{"formula": "Ru2RhAl3 intermetallic", "sg": "No. 123", "xc": "DFT-HSE06", "remark": "doubtful: it includes the strain energy of another functional's geometry", "E_form [eV atom⁻¹]": -1.0}
{"formula": "niobium vanadium selenide (NbVSe4)", "sg": "No. 6", "xc": "r2SCAN+D3(BJ)", "ρ_calc [g/cm^3]": 5.926, "average distance from each atom to its closest neighbor [Å]": 2.535, "lattice parameter along the a axis [Å]": 5.893, "unit-cell edge length b [Å]": 3.417, "lattice constant c [Å]": 6.699, "β (conventional cell) [°]": 107.3}
{"formula": "manganese vanadium telluride (MnV2Te4)", "sg": "No. 12", "xc": "DFT-HSE06", "calculated Eg [eV]": 0.0}
{"formula": "C8H20BNaO4", "sg": "No. 18", "xc": "r2SCAN+rVV10", "splitting of the top two valence bands [eV]": 0.00}
{"formula": "yttrium lithium sulfide (Y5LiS8)", "sg": "No. 82", "xc": "r2SCAN+SOC", "E_form [eV atom⁻¹]": -2.3}
{"formula": "wurtzite-stannite Cu2CdSiSe4", "xc": "r2SCAN + SOC", "remark": "The undoped crystal's own electrons and holes change the coefficient by 10 μV/K or more up to 10¹⁸ per cm³ at 900 K, and the second set's often at heavier doping and lower temperature too. Those values hang on the gap, and on giving electrons and holes the same relaxation time. r2SCAN usually makes a gap too narrow. HSE06 gives these bands a gap of 1.53 eV", "thermopower S (undoped, T = 600 K) [μV/K]": -518, "thermopower S (undoped, T = 900 K) [μV/K]": -356}
{"formula": "Bi2V3(PO4)6", "sg": "No. 1", "xc": "r2SCAN+U", "Bi 6s electron count per atom (filled states)": 1.8, "Bi 6s-band center vs. VBM (occupied states) [eV]": -9.39, "Bi 6p electron count per atom (filled states)": 1.2, "Bi 6p-band center vs. VBM (occupied states) [eV]": -5.35, "V 3d electron count per atom (filled states)": 2.9, "V 3d-band center vs. VBM (occupied states) [eV]": -4.07}
{"formula": "lanthanum platinum telluride (La2Pt2Te)", "sg": "No. 127", "xc": "r2SCAN+rVV10", "avg. Bader charge (La) [e]": 1.60, "avg. Bader charge (Pt) [e]": -1.24, "avg. Bader charge (Te) [e]": -0.73}
{"formula": "strontium indium tantalum oxide (Sr2InTaO6)", "sg": "No. 87", "case": "In vacancy", "xc": "DFT-HSE06", "remark": "The perfect crystal gains by a distortion that a defect or a carrier set off in another calculation, so it is probably unstable at 0 K, and these numbers are for the undistorted form", "(+3/+1) CTL below the CBM [eV]": 4.62, "(+1/-3) CTL above the VBM [eV]": 1.56, "(+1/-3) CTL below the CBM [eV]": 4.33}
{"formula": "DyPS4", "sg": "No. 142", "case": "Cl incorporated on the S sublattice, site 32g at 0.09 0.11 0.0", "xc": "r2SCAN with HSE06 band edges", "remark": "further charges may be stable", "zero-phonon line for hole capture in charge state -1 [eV]": 1.81, "lattice reorganization energy λ (h⁺ capture, initial q = -1) [eV]": 0.75, "avg. phonon energy (h⁺ capture at q = -1) [meV]": 29, "Huang–Rhys factor (lower bound) for hole capture in the -1 charge state": 26.2, "classical barrier ΔEb for non-radiative hole capture in the -1 charge state [eV]": 0.37, "emission peak energy for radiative hole capture in charge state -1 [eV]": 1.06}
{"formula": "potassium cadmium bromide (K4CdBr6)", "sg": "No. 167", "case": "conduction-band electrons", "xc": "r2SCAN + SOC", "Seebeck coefficient α for a doping density of 1e+18/cm³ at 300 K [μV/K]": -394, "Seebeck coefficient α for a doping density of 1e+19/cm³ at 300 K [μV/K]": -205, "Seebeck coefficient α for a doping density of 1e+20/cm³ at 300 K [μV/K]": -65}
{"formula": "FeSi-type chromium monogermanide", "case": "+1.5% uniaxial strain along [111]", "xc": "DFT-r2SCAN", "average DOS within approximately ±0.2 eV of the Fermi level [states/eV per atom]": 0.515, "spin polarization ratio near the Fermi energy [%]": -48.77, "largest single-site spin moment (m_max) [μ_B]": 2.152}